tetragonal GaRu₂Zn [No. 139]
functional: PET-OMat-S (machine-learned potential)
formation energy per atom: 0.01 eV/atom

tetragonal GeInPt [No. 129]
functional: DFT (r2SCAN)
main component V_zz of the EFG tensor at In: 1.45 ×10²¹ V/m²
EFG asymmetry parameter η at the In site: 0.00
In quadrupolar coupling constant C_Q (absolute value): 27.1 MHz
highest NQR transition frequency for In: 4.51 MHz
main component V_zz of the EFG tensor at Ge: -0.63 ×10²¹ V/m²
EFG asymmetry parameter η at the Ge site: 0.00

hexagonal BGa₂Zr₆ [No. 189]
functional: DFT (r2SCAN)
shear modulus: 58.0 GPa
Young's modulus of elasticity: 149 GPa
Poisson's ratio (μ): 0.28
density: 6.64 g cm⁻³
bulk modulus B: 113 GPa
universal anisotropy index A^U: 0.23

tetragonal Ag₂GeMgO₄ [No. 82], O-site N
functional: hybrid DFT (HSE06)
(0/-) charge transition level above the VBM: 1.72 eV
(0/-) charge transition level below the CBM: 0.26 eV

tetragonal AuCu₄ [No. 87]
functional: DFT (r2SCAN)
computed band-gap energy: 0.00 eV

tetragonal Mg₄Pt₁₅Sc [No. 123]
functional: DFT (r2SCAN)
elastic constant C11: 291 GPa
elastic constant C12: 166 GPa
elastic constant C13: 167 GPa
elastic constant C33: 289 GPa
elastic constant C44: 114 GPa
elastic constant C66: 115 GPa

cubic CuSbZn [No. 216]
functional: DFT (r2SCAN)
mean Bader atomic volume of copper: 14.2 Å^3
mean Bader atomic volume of zinc: 14.9 Å^3
mean Bader atomic volume of antimony: 26.3 Å^3

orthorhombic AlCuSTe [No. 24]
functional: DFT (r2SCAN)
nearest-neighbour bond length d(Al–S): 2.31 Å
nearest-neighbour bond length d(Cu–S): 2.35 Å
nearest-neighbour bond length d(Cu–Te): 2.57 Å

Fm-3m NaF(100) on Pna21 CdP2(010)
functional: r2SCAN+rVV10 with HSE06 band edges
valence band offset E_v(film) − E_v(substrate): -5.04 eV
conduction band offset E_c(film) − E_c(substrate): 1.68 eV

orthorhombic Ag₃In₂Sn [No. 63]
functional: DFT (r2SCAN)
partial DOS of Ag 4d states at E_F per eV and Ag atom: 0.056
partial DOS of In 5s states at E_F per eV and In atom: 0.12
partial DOS of In 5p states at E_F per eV and In atom: 0.48
partial DOS of Sn 5s states at E_F per eV and Sn atom: 0.087
partial DOS of Sn 5p states at E_F per eV and Sn atom: 0.53

Y2Pt3InGa4 [P-4m2]
functional: DFT (r2SCAN)
volume-specific absorption cross-section σ_abs/V of a small sphere in H₂O (400–700 nm): 21 μm²/μm³
volume-specific absorption cross-section σ_abs/V of a small sphere in H₂O (700–1350 nm): 6.1 μm²/μm³

monoclinic MgPbSn₂Te₄ [No. 10]
functional: DFT-PBEsol
formation energy per atom: -0.42 eV/atom

tetragonal BaCoCm₂S₅ [No. 140]
functional: DFT (r2SCAN)
average volume per atom: 22.6 Å^3/atom

orthorhombic ordered FeSn₀.₅Si₀.₅ [No. 71]
functional: TM
computed band-gap energy: 0.00 eV

tetragonal B₁₀F₁₂ [No. 88]
functional: diffusion Monte Carlo on cohesion (with LDA's fixed nodes)
diffusion Monte Carlo cohesive energy: 5.23 eV/atom

orthorhombic Pd₁₄PtSe [No. 38]
functional: DFT (r2SCAN)
mean Bader atomic volume of palladium: 15.0 Å^3
mean Bader atomic volume of platinum: 17.1 Å^3
mean Bader atomic volume of selenium: 15.6 Å^3

tetragonal AuInLa₂ [No. 123]
functional: DFT (r2SCAN)
mean Bader atomic volume of lanthanum: 24.5 Å^3
mean Bader atomic volume of gold: 31.3 Å^3
mean Bader atomic volume of indium: 35.1 Å^3

triclinic C₂₄H₂₄N₄O₄Si [No. 2]
functional: r2SCAN+rVV10
elastic constant C45: -1.1 GPa
elastic constant C46: 0.7 GPa
elastic constant C56: 0.5 GPa

niobium carbide (100)/hafnium carbide (100)
functional: r2SCAN+rVV10
work of separation (WoS): 4.21 J/m^2
shortest interatomic distance across the interface: 2.25 Å
work function of the film minus that of the substrate: -0.353 eV

D03 Fe₃Si
functional: hybrid DFT (HSE06)
remark: doubtful
min. optical phonon freq. at Γ (imag. as negative): 227.0 1/cm

monoclinic ordered Hf₀.₅Ti₀.₅S₂ [No. 10]
functional: r2SCAN+rVV10
elastic constant C11: 155 GPa
elastic constant C12: 29.8 GPa
elastic constant C13: 9.0 GPa
elastic constant C22: 154 GPa
elastic constant C23: 8.9 GPa
elastic constant C33: 39.3 GPa

monoclinic C₅H₄N₂O₅Pb [No. 14]
functional: r2SCAN+rVV10
computed E_g^dir (with SOC): 3.54 eV

monoclinic AgBiS₃Sn [No. 11], negative charge carriers (e⁻)
functional: HSE06 + SOC
max. power factor/τ (Seebeck magnitude ≥ 100 μV/K, T = 300 K): 11 ×10¹⁰ W/(m K² s)

monoclinic MnP₂S₆ [No. 5]
functional: r2SCAN+rVV10
T_N: 96 K
mean-field transition temperature T_MF: 169 K
Curie–Weiss temperature: 164 K
spin-wave bandwidth: 43 meV

tetragonal LaSi₄Sr [No. 119]
functional: DFT (r2SCAN)
average volume per atom: 22.4 Å^3/atom

monoclinic In₃Mg₂Ni₂ [No. 12]
functional: DFT (r2SCAN)
resistivity–mean free path product along the worst axis: 24.0 ×10⁻¹⁶ Ω m²

monoclinic AgBa₂Cu₃O₄ [No. 12], +2% uniaxial strain along [010]
functional: DFT-PBEsol
average volume per atom: 16.7 Å^3/atom

triclinic CO₇Pr₂Si [No. 2]
functional: DFT (r2SCAN)
electron effective mass m*: 3.20 m_e

cubic ordered Ba₀.₂₅Sr₀.₇₅O [No. 221], -1% biaxial strain in the (001) plane
functional: rigid-ion Morse (force field)
average volume per atom: 17.7 Å^3/atom

rhombohedral La₄S₈ScY₃ [No. 166]
functional: DFT (r2SCAN)
imaginary dielectric function ε_2 (interband only) at 3 eV: 1.7
imaginary dielectric function ε_2 (interband only) at 5 eV: 4.8

tetragonal Bi₄Cu₂LaY [No. 99]
functional: r2SCAN+rVV10
occupied Cu 3d band centre relative to E_F: -3.26 eV
n(Bi 6s) per atom summed over filled states: 1.7
occupied Bi 6s band centre relative to E_F: -11.21 eV
n(Bi 6p) per atom summed over filled states: 3.5
occupied Bi 6p band centre relative to E_F: -2.95 eV

orthorhombic CaIrO₃ [No. 63]
functional: revPBE
elastic stiffness coefficient c33: 310 GPa
elastic stiffness coefficient c44: 50.9 GPa
elastic stiffness coefficient c66: 59.6 GPa